Simulation summary

crystal	symmetry	system	theory	result
CsAs3O8	C2/c, #15	conduction electrons	r2SCAN + SOC	thermoelectric power at 600 K and a carrier density of 1e+18 cm⁻³ -497 μV K⁻¹; thermoelectric power at 600 K and a carrier density of 1e+19 cm⁻³ -302 μV K⁻¹; thermoelectric power at 600 K and a carrier density of 1e+20 cm⁻³ -128 μV K⁻¹
Ga6RhNiBa2	R-3m, #166	-	r²SCAN	Drude plasma energy ħΩ_p 2.25 eV; √⟨v_F²⟩ 3.26 ×10⁵ m/s; interconnect figure of merit ρλ 34.8 ×10⁻¹⁶ Ω m²; plasma frequency along the direction where it is lowest 2.10 eV; highest plasma frequency ωp in any direction 2.32 eV; resistivity–mean free path product along the best axis 34.3 ×10⁻¹⁶ Ω m²